DFT results

formula  symmetry  system  theory  remark  result
Sm4EuNi3C  Cmcm  -  r²SCAN  4f moments left out; the magnetic order is undecided  largest atom-resolved magnetic moment 6.77 Bohr magnetons; saturation magnetization 0.46 T; absolute DOS spin polarization at EF 18 %; min(E_non-FM) − EFM 0.0 meV per magnetic atom
NiCuZn4  C2/m  -  r²SCAN  -  elastic constant C46 -1.5 GPa
monoclinic ZrO2  P21/c  Mg-on-Zr substitution (Mg(Zr))  HSE06  the host may rearrange around Mg_Zr(+1)  ε(0/+) − Ev 0.66 eV; Ec − ε(0/+) 4.55 eV
Zr3TiO8  I-42m  O vacancy (V(O)), Wyck. 8i, x/a = 0.21, y/b = 0.21, z/c = 0.16  r2SCAN with HSE06 band edges  further charges may be stable  ε(0/2+) − Ev 4.04 eV; Ec − ε(0/2+) 1.09 eV
Sn2GeSi9  P3m1  -  HSE06  -  frequency of the lowest Γ-point optical mode (negative values denote imaginary frequencies) 42.23 cm-1
HgPuCl6  C2/m  -  r2SCAN+rVV10  -  energy above the convex hull 61 meV per atom; cohesive energy 3.14 eV atom⁻¹; crystal density 4.91 g/cm³; spin-orbit-corrected formation energy per atom -1.611 eV atom⁻¹
a-Si0.6Hf0.4O1.45N0.36 in contact with GaN  -  -  r2SCAN with hybrid band edges  a learned potential made the glass; this method failed a lab check: barrier for electrons  electron barrier height 2.65 eV
NbNi2Si2  P4/mbm  -  r²SCAN  -  N(E) within ~0.2 eV of EF 0.597 states/eV per atom